Formula & Symmetry & Method & e-ph coupling parameter for 0.1 doped holes per atom using the r²SCAN functional & Logarithmic average phonon frequency ω$_{log}$ at 0.1 holes per atom in r2SCAN [meV] & T$_{c}$ (anisotropic, r2SCAN, 0.1 holes/atom) [K] & r2SCAN-calculated critical temperature for superconductivity at a hole doping level of 0.1 per atom [K] \\
\hline
Ag2SnTeSe2 & Cmc21 & r2SCAN & 0.33 & 6.0 & 0.0 & 0.0 \\